Calculated properties

| Crystal | Symmetry | Functional | Result |
|---|---|---|---|
| orthorhombic Ba2CaTi3F18 | Immm | r²SCAN | unit cell volume 985.3 Å³; number of atoms in the cell 48 |
| trigonal TlRaIO6 | P312 | r²SCAN | unit cell volume 157.0 Å³; number of atoms in the cell 9 |
| monoclinic ScInAl4N6 | Cm | PET-OMAD-S+D3(BJ) (machine-learned potential) | unit cell volume 277.1 Å³; number of formula units Z 2 |
| LiCrAsI | P3m1 | MACE-MPA-0 (machine-learned potential) | unit cell volume 89.70 Å³; number of formula units Z 1 |